Simulation summary

According to r2SCAN, Ag3Bi3TiS8 (R-3m) has a r2SCAN band gap before spin-orbit correction of 0.63 eV.
At the rev-vdW-DF2 level, Hf₂TaS₄Se₂ (#2) shows a DOS within ~0.4 eV of EF of 0.305 states/eV per atom.
At the r2SCAN level, Ce2H2TeSe (P-3m1) shows a zz component of the H electric-field-gradient tensor in its principal axis system of -0.35 ×10²¹ V/m², a ηQ(H) of 0.00, a size of the H NMR quadrupolar coupling CQ of 0.024 MHz, a max. NQR freq. (H) of 0.018 MHz, a zz component of the Te electric-field-gradient tensor in its principal axis system of 7.69 ×10²¹ V/m² and a ηQ(Te) of 0.00.
According to HSE06, La₂PtS (#166) has a minimum optical phonon frequency ω_min at the Γ point (imaginary modes negative) of 63.79 1/cm.
At the r2SCAN level, ordered Sr₁.₅Ca₀.₅Zn (#123) shows a bulk resistivity at room temperature of 32.4 micro-ohm cm.
According to r2SCAN, VRhP (#62) has a stiffness coefficient c44 of 109 GPa, a stiffness coefficient c55 of 119 GPa and a stiffness coefficient c66 of 122 GPa.
At the r2SCAN+rVV10 level, Y₂BrCl₂ (#12) shows a zz component of the Br electric-field-gradient tensor in its principal axis system of -5.27 ×10²¹ V/m², a ηQ(Br) of 0.90, a size of the Br NMR quadrupolar coupling CQ of 39.3 MHz and a max. NQR freq. (Br) of 22.2 MHz.
At the r2SCAN level, Sc₂CoPt₉ (#123) shows a maximum integrated spin magnetization within an atomic sphere of 2.40 Bohr magnetons.
At the r2SCAN+SOC level, CaRh₂O₄ (#62) (remark: The undoped crystal's own electrons and holes change the coefficient by 10 μV/K or more up to 10¹⁹ per cm³ at 900 K, and the second set's often at heavier doping and lower temperature too. Those values, of which some even have their sign reversed, hang on the gap, and on giving electrons and holes the same relaxation time. r2SCAN usually makes a gap too narrow. HSE06 gives these bands a gap of 2.76 eV; The holes are so heavy that they may hop rather than move in bands, which the calculation assumes) shows an intrinsic carrier density at 900 K of 4.9e+17 cm⁻³.
At the r2SCAN+rVV10 level, CoGeSi (#216) shows a formation energy per atom of -0.19 eV atom⁻¹.
At the r2SCAN level, LiPuBi (#194) shows a maximum local magnetic moment of 5.53 Bohr magnetons, a net magnetization of 0.92 T, a magnitude of the spin polarisation P at the Fermi energy of 100 % and an energy of the lowest non-ferromagnetic order relative to the ferromagnetic state of 22 meV per magnetic atom.
At the r2SCAN level, NaCuUS₄ (#11) shows a shortest Cu–S distance of 2.22 angstrom, a shortest U–S distance of 2.58 angstrom and a shortest Na–S distance of 2.85 angstrom.